r²SCAN predicts that Ru5IrGa6 [Immm, No. 71] has a lightness in the CIE L*a*b* color space of 65, an a* coordinate in CIELAB color space of -6, a CIELAB yellow-blue coordinate b* of -12 and a chroma in the CIE L*a*b* colour space of 13. GGA-PBEsol gives a neutral Ti vacancy defect (v_Ti) in TiRuAl5 [P4/mmm, No. 123] (relative to the pure elements, supercell of 28 atoms) an E_f of 1.7 eV. HSE06 + spin-orbit coupling gives electrons as charge carriers in 1T-hafnium(IV) selenide [P-3m1, No. 164] a maximum power factor per unit relaxation time (PF/τ) for Seebeck magnitudes ≥ 100 μV/K at 300 K of 26 ×10¹⁰ W/(m K² s). G₀W₀@r2SCAN predicts that Au2Zn3 [I4/mmm, No. 139] (start: r²SCAN) has an excited-electron lifetime at 2 eV from one-shot GW of 17.3 fs, a G₀W₀ IMFP for 2 eV electrons of 20.2 nm, a hot-hole lifetime at 2 eV (G0W0) of 15.6 fs, an inelastic mean free path (IMFP) of 2 eV holes from G₀W₀ of 18.4 nm and a G₀W₀ IMFP for 5 eV electrons of 5.5 nm. r2SCAN+rVV10 gives LaY3Sb4 [Cmmm, No. 65] an average Bader volume per La atom of 23.3 Å^3, an average Bader volume per Y atom of 17.2 Å^3 and an average Bader volume per Sb atom of 43.0 Å^3. r²SCAN gives Ca2RhIr4B4 [Fmmm, No. 69] an average Bader charge of Ca of 1.43 e, an average Bader charge of Rh of -0.50 e, an average Bader charge of Ir of -0.63 e and an average Bader charge of B of 0.04 e. r²SCAN gives Sc4Ir7Sn6 [Im-3m, No. 229] a single-crystal elastic constant C11 of 299 GPa, a single-crystal elastic constant C12 of 99.9 GPa and a single-crystal elastic constant C44 of 83.8 GPa. GGA-PBEsol predicts that Be3Zn3S4Te2 [P3m1, No. 156] (+0.75% (0001) biaxial strain) has a calculated smallest valence-to-conduction band gap at the same k-point of 1.356 eV. r²SCAN gives Sr2Au3Ga4Bi [P-4m2, No. 115] a shortest Au–Ga bond length of 2.52 Å, a shortest Ga–Bi bond length of 2.83 Å and a shortest Sr–Ga bond length of 3.44 Å. r2SCAN+rVV10 shifted to the HSE06 gap gives LaPtCl [R-3m, No. 166] a calculated offset of the absorption onset above the band gap of 0.37 eV, an absorption threshold for vertical transitions at α = 10 μm⁻¹ of 1.78 eV, a direct-transition absorption coefficient α(589 nm) of 45 per μm and an ideal solar conversion efficiency of a 0.5 micron thick PV cell without phonon-assisted absorption of 20.6 %. r²SCAN predicts that TiTa3Mo4 [P4/mmm, No. 123] (remark: metallic, and in good metals electrons carry most of the heat) has a B/G ratio of 4.16, a compressional wave velocity of 4.88 km/s, a transverse acoustic velocity of 2.08 km/s, a v_m of 2.35 km/s, a T_D of 276 K and a minimum lattice thermal conductivity of 0.78 W/mK. r2SCAN with HSE06 band edges gives largely disordered AuCa on amorphous Al2O3 with 2 O/nm² between them (remark: a learned potential made the glass; doubtful) a p-type barrier height of 4.931 eV. r2SCAN + spin-orbit coupling gives positive charge carriers (holes) in RbSmS2 [R-3m, No. 166] a S at carrier concentration 1e+18 cm⁻³ and T = 900 K of 737 uV/K, a S at carrier concentration 1e+19 cm⁻³ and T = 900 K of 539 uV/K, a S at carrier concentration 1e+20 cm⁻³ and T = 900 K of 346 uV/K and a S at carrier concentration 1e+21 cm⁻³ and T = 900 K of 184 uV/K. r2SCAN+U predicts that NiSc2NpO8 [C2/m, No. 12] has a shortest Ni–O bond length of 1.87 Å, a shortest Np–O bond length of 1.89 Å and a shortest Sc–O bond length of 2.02 Å. r²SCAN predicts that ScPt2Cu [P4/mmm, No. 123] has a spectral width of the indefinite-permittivity range of 0.00 eV and an absorptive part ε_2 of the interband dielectric function averaged from 800 to 2500 nm of 21. dielectric-dependent PBE0 predicts that amorphous Nb0.9In0.1O2.4 on 4H-SiC (remark: a learned potential made the glass) has a calculated band gap of the dielectric of 5.232 eV.